Computed values

Q: What does r2SCAN+U and HSE06 give for V3W(PO4)6 (P1) (remark: signs depend on the cell's orientation)?
A: The piezoelectric stress coefficient e$_{31}$ is -0.05 C m⁻², the piezoelectric stress coefficient e$_{32}$ is -0.03 C m⁻², the piezoelectric stress coefficient e$_{33}$ is 0.01 C m⁻², the piezoelectric stress coefficient e$_{34}$ is -0.10 C m⁻², the piezoelectric stress coefficient e$_{35}$ is -0.03 C m⁻² and the piezoelectric stress coefficient e$_{36}$ is 0.07 C m⁻².

Task: estimate the HSE12s result for ordered TiP$_{0.5}$Sb$_{0.5}$ (No. 194) (-2% uniaxial strain along [11-20]).
Answer: V/N 17 Å^3/atom

Q: What does r2SCAN give for YSc$_2$CBi (No. 123)?
A: The (ρλ)_max (worst transport axis) is 13.9 ×10⁻¹⁶ Ω m².

Q: What does r2SCAN give for a (001) slab of ordered Cd$_{0.5}$Hg$_{0.5}$Te (No. 62) (6.0 Å film)?
A: The calculated energy band gap is 0.7 eV.

Task: estimate the HSE06 result for F on O's site next to Sc on Mg's site in MgO (Fm-3m) (remark: at or just beyond a band edge in HSE06).
Answer: transition level ε(0/-) measured from the VBM 6.75 eV and transition level ε(0/-) measured down from the CBM -0.21 eV

Task: estimate the r2SCAN+rVV10 shifted to the HSE06 gap result for C$_9$H$_8$N$_2$O$_2$S (No. 4).
Answer: n (λ = 589 nm, E at 20° to c) 1.82, refractive index for 589 nm light polarised parallel to the b-axis 1.84 and index of refraction at 589 nm along a principal axis tilted 19° from a 1.89

Q: What does r2SCAN+rVV10 with HSE06 band edges give for the point defect Br$_{\mathrm{I}}$ in Nb$_3$TeI$_7$ (No. 156) (site 3d at 0.83 0.17 0.74, in equilibrium with the phases into which the crystal would decompose)?
A: The ΔE$_f$(q = 0) with the Fermi energy at the VBM is 0.02 eV.

Q: What does PBEsol give for SrCu2SiSe4 (I222)?
A: The heat of formation is -0.7 eV/atom.

Q: What does r2SCAN with HSE06 band edges give for the point defect N$_{\mathrm{S}}$ in Sc$_2$O$_2$S (No. 194)?
A: The E$_{ZPL}$ (electron capture, initial charge 0) is 2.04 eV, the reorganisation energy λ for electron capture by a centre of charge 0 is 0.92 eV, the average phonon energy ⟨ħω⟩ for electron trapping at a defect of charge 0 is 45 meV, the lower bound to the Huang-Rhys S factor for electron capture at a centre in charge state 0 is 20.3, the classical barrier for electron capture by multiphonon emission at a center of charge 0 is 0.34 eV and the emission peak energy for radiative electron capture in charge state 0 is 1.12 eV.

Task: estimate the SevenNet-l3i5+D3(BJ) (machine-learned potential) result for ordered InSe$_{0.5}$S$_{0.5}$ (No. 187) (+2% biaxial strain in the (0001) plane).
Answer: V/N 29 Å^3/atom

Q: What does r2SCAN give for Dy$_2$CoGa$_8$ (No. 123)?
A: The real permittivity ε′ at 633 nm is -4.4 and the imaginary dielectric function ε$_2$(633 nm) is 33.

Q: What does r2SCAN give for Sr$_2$Pt$_3$AuAs$_4$ (No. 115)?
A: The ⟨V$_{Bader}$⟩(Sr) is 18.0 Å³, the ⟨V$_{Bader}$⟩(Pt) is 23.1 Å³, the ⟨V$_{Bader}$⟩(Au) is 22.2 Å³ and the ⟨V$_{Bader}$⟩(As) is 19.2 Å³.

Q: What does r2SCAN give for PdCu$_5$Zn$_6$ (No. 65)?
A: The λ$_{dip}$ (reflectance) is 480 nm and the reflectivity at the dip is 39 %.

Task: estimate the r2SCAN+rVV10 result for Tl$_3$In$_2$O$_5$(OH)$_5$ (No. 62).
Answer: V/N 11 Å^3/atom

Q: What does r2SCAN+rVV10 give for BaSr2Sb2 (P-3m1)?
A: The Ba RMS displacement per axis at 298 K is 0.131 Å, the Sr RMS displacement per axis at 298 K is 0.132 Å and the Sb RMS displacement per axis at 298 K is 0.124 Å.

Q: What does HSE06 with spin–orbit coupling give for holes in AgBi$_2$CuO$_2$Se$_2$ (No. 115)?
A: The peak thermoelectric power factor per relaxation time at room temperature for a thermopower magnitude of 100 μV/K or more is 26 ×10¹⁰ W/(m K² s).